Simulation summary

1. ThCr2Si2-type LaPd2As2: r2SCAN cell volume 195.8 Å³, number of formula units Z 2
2. TiCo (P-6m2): PBEsol conventional cell volume 26.02 Å³, number of atoms in the cell 2
3. MgZn3Te3Se (Amm2): SevenNet-l3i5 (machine-learned potential) volume of the conventional unit cell 469.1 Å³, number of formula units Z 2, volume per atom 29.32 Å³
4. AuIn (P6_3/mmc): HSEsol unit-cell volume 86.69 Å³, number of formula units Z 2
5. RuRh (C2/m): PBEsol volume of the conventional unit cell 107.4 Å³, number of atoms in the cell 8
6. La8P4Se2S (C2/m): HSE06 unit cell volume (Z = 2) 867.3 Å³, volume per atom 28.91 Å³
7. half-Heusler MgCuSb (F-43m): r2SCAN cell volume (Z = 4) 236.8 Å³
8. CaAgSb (Pnma): r2SCAN unit cell volume 299.8 Å³, number of formula units Z 4
9. CaNi2O4 (I4_1/a): PBE cell volume 326.9 Å³, number of formula units Z 4
10. Ti3C (Immm): r2SCAN volume of the unit cell 116.8 Å³, number of atoms in the cell 8, volume per atom 14.60 Å³
11. Ca4PdZn (P4/mmm): LDA volume of the conventional unit cell (6 atoms) 159.5 Å³
12. ZrTa2Ru6In3 (Cmmm): r2SCAN volume of the conventional unit cell 391.2 Å³, number of atoms in the cell 24
13. Ca5(PO4)3F (P63/m): PBE0 unit cell volume (42 atoms) 526.7 Å³
14. YbBiSb (Amm2): PBE unit cell volume 346.1 Å³, number of atoms in the cell 12
15. ScHfNO2 (I2_12_12_1): MACE-MPA-0 (machine-learned potential) conventional cell volume 248.0 Å³, number of atoms in the cell 20
16. LiScSTe (Cc): r2SCAN unit-cell volume 446.0 Å³, number of atoms in the cell 16, volume per atom 27.88 Å³